First-principles data

crystal  symmetry  case  functional  result
NaIrSe2  R-3m  -  PET-OMat-S+D3(BJ) (machine-learned potential)  softest optical mode frequency at q = 0 (negative if unstable) 130.9 cm⁻¹
ZnAl₂O₄ spinel  -  -2.25% uniaxial strain along [110], other dimensions held  rigid-ion Morse (force field)  softest optical mode frequency at q = 0 (negative if unstable) 194.8 cm⁻¹
ordered Rb₀.₅Li₀.₅F  Cmcm, #63  -  DFT (r2SCAN)  softest optical mode frequency at q = 0 (negative if unstable) 80.07 cm⁻¹; orientationally averaged electronic relative permittivity ε_r,∞ 2.038; directionally averaged long-wavelength refractive index 1.427
NbCuAl  P63/mmc  -  MACE-MPA-0 (machine-learned potential)  softest optical mode frequency at q = 0 (negative if unstable) 57.83 cm⁻¹
zirconium tin oxide (ZrSnO₄)  I4₁/amd, #141  -  DFT (r2SCAN)  softest optical mode frequency at q = 0 (negative if unstable) 62.55 cm⁻¹
Ca4OS3  Pmn21  -  DFT (r2SCAN)  softest optical mode frequency at q = 0 (negative if unstable) 44.20 cm⁻¹
ordered CsSnCl₂.₅I₀.₅  Amm2, #38  -1% biaxial strain in the (001) plane  hybrid DFT (HSE06)  softest optical mode frequency at q = 0 (negative if unstable) -75.32 cm⁻¹
Li₂TlAsO₄  I-42m, #121  -  GAM  softest optical mode frequency at q = 0 (negative if unstable) 72.73 cm⁻¹; orientationally averaged electronic relative permittivity ε_r,∞ 3.718; directionally averaged long-wavelength refractive index 1.928; birefringence Δn (n_e − n_o) -0.025
PbHgBr2I2  C2/m  -  HSE06+D3(BJ)  softest optical mode frequency at q = 0 (negative if unstable) 20.24 cm⁻¹
Au-Ni compound AuNi₃  Pm-3m, #221  on the lattice of AuCu3  MACE-MPA-0 (machine-learned potential)  softest optical mode frequency at q = 0 (negative if unstable) 100.8 cm⁻¹
silver fluoride (AgF₂)  P2₁/c, #14  +1% biaxial strain in the (001) plane  hybrid DFT (HSE06)  softest optical mode frequency at q = 0 (negative if unstable) -391.0 cm⁻¹
calcium iron sulfide (CaFe₂S₄)  I4/m, #87  -  DFT (r2SCAN)  softest optical mode frequency at q = 0 (negative if unstable) -87.60 cm⁻¹
Sr₄GeSe₅  I4, #79  -  PET-OMAD-S (machine-learned potential)  softest optical mode frequency at q = 0 (negative if unstable) 51.29 cm⁻¹
Ta-W-Cr compound TaWCr₂  Fm-3m, #225  -  DFT-LDA  softest optical mode frequency at q = 0 (negative if unstable) 180.3 cm⁻¹
silver mercury aluminum selenide (AgHg₂AlSe₄)  I-42m, #121  -  DFT (r2SCAN)  softest optical mode frequency at q = 0 (negative if unstable) 19.20 cm⁻¹
ZnAl2SeTe3  P1  -  DFT (PBEsol)  softest optical mode frequency at q = 0 (negative if unstable) 62.13 cm⁻¹; orientationally averaged electronic relative permittivity ε_r,∞ 8.233; directionally averaged long-wavelength refractive index 2.869